Calculated properties

Formula & Symmetry & System & Method & Result \\
\hline
IrPtAg2 & P4/mmm & - & DFT (PBEsol) & elastic constant C12 146.1 GPa; elastic constant C13 167.9 GPa; elastic constant C33 229.6 GPa; elastic constant C44 56.92 GPa; largest spin moment on one atom 0.262 μB; Drude plasma energy (mean over directions) 6.498 eV \\
hcp Sc & P63/mmc & at 4 GPa & DFT (LDA) & density of states within about 0.2 eV of the Fermi level 1.750 states/eV per atom; mean Fermi velocity 2.750 10⁵ m/s \\
B2 YMg & - & uniaxial [110] strain of +1.6% & AM05 & density of states within about 0.2 eV of the Fermi level 1.242 states/eV per atom; mean Fermi velocity 2.902 10⁵ m/s; Drude plasma energy (mean over directions) 3.835 eV; resistivity times mean free path, ρλ (mean over directions) 11.30 10⁻¹⁶ Ω m²; energy relative to the unstrained cell 1.174 meV/atom; uniaxial stress, positive in tension 0.936 GPa \\
CrCdCs2Cl6 & I4/mmm & - & r2SCAN+rVV10 & volume 27.2 Å³/atom \\
monoclinic TiO & C2/m & no spin & r2SCAN+U & bulk modulus 209 GPa \\
PtMgCa & Pnma & - & DFT (r2SCAN) & share of sunlight that a flat surface absorbs 38 %; plasmonic quality −ε1/ε2 at 633 nm 0.40; reflectance at 633 nm 62 %; transmittance of daylight through a film 10 nm thick 30 % \\
AuCs6SbTe & P-6 & - & r2SCAN+rVV10 & net magnetic moment 0.00 μB/atom \\
Pa2Ba2O7 & I4/mmm & - & DFT (r2SCAN) & net magnetic moment 0.00 μB/atom \\